Simulation summary

[r2SCAN+rVV10] ordered ZnTe0.25Se0.75 [R3m, no. 160], at 300 K: a-axis phonon thermal conductivity κph = 13 W/m-K, lattice thermal conductivity along the b axis = 13 W/m-K, κph ∥ c = 10 W/m-K
[r2SCAN+rVV10] O1 Sb1 Se2 Y1 [P4/nmm, no. 129]: electronic density of states at the Fermi level N(EF) = 0.010 per eV per atom
[r²SCAN] ordered In1.5Al0.5O3 [R-3, no. 148], self-trapped electron (remark: no self-trapped carrier was found): self-trapping energy EST = 0.00 eV
[r²SCAN] Ba2LaB18 (barium lanthanum boride) [P4/mmm, no. 123]: unscreened plasma energy of the conduction electrons = 3.24 eV, minimum unscreened plasma energy over polarizations = 2.20 eV, lowest-energy plasmon = 1.21 eV, width Δ(ħω) of the transparency band above the plasmon = 0.81 eV, opaque-surface solar absorptance α_sol = 66 %, visible light transmittance of a 10 nm film = 64 %
[r²SCAN] FeB-type YPt [Pnma]: resistivity–mean free path product along the worst axis = 24.2 ×10⁻¹⁶ Ω m²
[r2SCAN+rVV10] CoSi(001)–Cu(111) interface: interfacial work of separation = 3.35 J m⁻², min(W_sep, 2γ_metal) = 3.35 J m⁻², wetting angle = 36 deg, interfacial distance = 1.86 Å
[r²SCAN] CaAcReO6 (calcium actinium rhenium oxide) [P312, no. 149]: calcium electric field gradient (Vzz) = 2.33 ×10²¹ V/m², asymmetry parameter of the electric field gradient at Ca = 0.00, magnitude of CQ(Ca) = 2.30 MHz, highest pure quadrupole resonance frequency of calcium = 0.492 MHz, actinium electric field gradient (Vzz) = -6.43 ×10²¹ V/m², asymmetry parameter of the electric field gradient at Ac = 0.00
[r2SCAN+rVV10] amorphous niobium silicon zirconium oxide (Si/(Nb+Si+Zr) = 0.26, Zr/(Nb+Si+Zr) = 0.13) (remark: a learned potential made the glass; the cells have voids; this method failed its lab check; its conductivities tend to be low): thermal conductivity at 100 K from Allen-Feldman theory = 0.381 W/m-K, thermal conductivity at 150 K from Allen-Feldman theory = 0.513 W/m-K, thermal conductivity at 200 K from Allen-Feldman theory = 0.607 W/m-K, thermal conductivity at 250 K from Allen-Feldman theory = 0.676 W/m-K, thermal conductivity at 400 K from Allen-Feldman theory = 0.799 W/m-K, thermal conductivity at 500 K from Allen-Feldman theory = 0.842 W/m-K
[r²SCAN] intermetallic Ni3Cu3In2 [Pmmm, no. 47]: cell volume per atom = 13.1 Å³ per atom
[r²SCAN] intermetallic BaPdCuAl5 [Imm2, no. 44]: lightness (L*) = 81, CIELAB a* (+ red, − green) = 0.00, b* coordinate in CIELAB colour space = -1, C* (CIELAB color) = 1
[r²SCAN] intermetallic La3Pd4Ga2 [C2/m, no. 12]: gallium 4s occupation number per atom = 1.2, occupied Ga 4s band centre relative to EF = -6.62 eV, gallium 4p occupation number per atom = 2.2, occupied Ga 4p band centre relative to EF = -2.40 eV
[HISS] Au1 Hf4 N2 S1 [P-6m2, no. 187]: DOS near EF (about ±0.2 eV) = 0.225 states/eV per atom